{"formula": "Sr2Eu2SbAsO", "sg": "I4mm", "xc": "r2SCAN+rVV10", "charge-current spin polarization P_j [%]": 78}
{"formula": "MnH2Se2", "sg": "C2/m", "xc": "r2SCAN+rVV10", "charge-current spin polarization P_j [%]": 100}
{"formula": "Rb2MgU2S6", "sg": "C2/m", "xc": "r2SCAN+rVV10", "charge-current spin polarization P_j [%]": 100}
{"formula": "KAg2MoCl8", "sg": "P-1", "xc": "r2SCAN+U+rVV10", "charge-current spin polarization P_j [%]": 96}